First-principles data

We ran PBEsol+DMFT on Co₂AgAl in P3m1, no. 156 and found that its electronic heat capacity coefficient γ is 63.68 mJ/(mol K²).

We ran PBEsol+DMFT on a LaFeSi₂(001) slab in Cmcm, no. 63 (film thickness 6.0 Å) and found that its electronic heat capacity coefficient γ is 41.76 mJ/(mol K²).

When LaCoIn₅ in P4/mmm, no. 123 is calculated with PBEsol+DMFT, the electronic heat capacity coefficient γ is 7.665 mJ/(mol K²).

When TiCo₂Ge in Fm-3m, no. 225 is calculated with PBEsol+DMFT, the electronic heat capacity coefficient γ is 25.056 mJ/(mol K²).

When CoGaGe in P4/nmm, no. 129 ((001)-plane biaxial strain: +2.4%) is calculated with PBEsol+DMFT, the electronic heat capacity coefficient γ is 8.244 mJ/(mol K²).

When W₄Mo₃ in R-3m, no. 166 is calculated with PBEsol+DMFT, the electronic heat capacity coefficient γ is 8.050 mJ/(mol K²).

When Mn₃Zn in R-3m, no. 166 is calculated with PBEsol+DMFT, the electronic heat capacity coefficient γ is 25.380 mJ/(mol K²).

When IrNi₅ in Cmmm, no. 65 (with the lattice vectors of CoNi₅) is calculated with PBEsol+DMFT, the electronic heat capacity coefficient γ is 33.552 mJ/(mol K²).

We ran PBEsol+DMFT on ZrCo₃Si₂ in P6/mmm, no. 191 and found that its electronic heat capacity coefficient γ is 8.514 mJ/(mol K²).

When an YV₂Al₄(101) slab in I4/mmm, no. 139 (film thickness 12.3 Å) is calculated with PBEsol+DMFT, the electronic heat capacity coefficient γ is 32.676 mJ/(mol K²).

When Sc₇Ni₂Te₂ in Imm2, no. 44 is calculated with PBEsol+DMFT, the electronic heat capacity coefficient γ is 25.74 mJ/(mol K²).

We ran PBEsol+DMFT on MoPt₂ in Immm, no. 71 and found that its electronic heat capacity coefficient γ is 4.713 mJ/(mol K²).

When TaCo₆Ga in P4/mmm, no. 123 is calculated with PBEsol+DMFT, the electronic heat capacity coefficient γ is 66.848 mJ/(mol K²).

We ran PBEsol+DMFT on MgRh2Si in P4/mmm and found that its electronic heat capacity coefficient γ is 3.932 mJ/(mol K²).

When Ba2CoAuN in P4/mmm (-0.5% biaxial strain in the (001) plane) is calculated with PBEsol+DMFT, the electronic heat capacity coefficient γ is 27.315 mJ/(mol K²).

We ran PBEsol+DMFT on BaSrCu₃O₅ in Pm, no. 6 and found that its electronic heat capacity coefficient γ is 11.14 mJ/(mol K²).

We ran PBEsol+DMFT on a Ti₃Rh(001) slab in Cmcm, no. 63 (film thickness 4.4 Å) and found that its electronic heat capacity coefficient γ is 18.232 mJ/(mol K²).

When TiNbMo₅ in Fmm2, no. 42 is calculated with PBEsol+DMFT, the electronic heat capacity coefficient γ is 16.429 mJ/(mol K²).

We ran PBEsol+DMFT on MnB4 in Immm (+2.4% biaxial strain in the (100) plane, other dimensions held) and found that its electronic heat capacity coefficient γ is 9.720 mJ/(mol K²).

We ran PBEsol+DMFT on a CuMoO₄-III(100) slab in P-1, no. 2 (film thickness 13.9 Å) (remark: not the ground state) and found that its electronic heat capacity coefficient γ is 30.726 mJ/(mol K²).

When NbPt2S2Se4 in P3m1 is calculated with PBEsol+DMFT, the electronic heat capacity coefficient γ is 8.883 mJ/(mol K²).

We ran PBEsol+DMFT on Rh₃Au in Pm-3m, no. 221 and found that its electronic heat capacity coefficient γ is 28.744 mJ/(mol K²).

We ran PBEsol+DMFT on SnTi₂Se₆ in R-3, no. 148 and found that its electronic heat capacity coefficient γ is 5.040 mJ/(mol K²).

We ran PBEsol+DMFT on CoAgAl₅ in R3m, no. 160 and found that its electronic heat capacity coefficient γ is 13.909 mJ/(mol K²).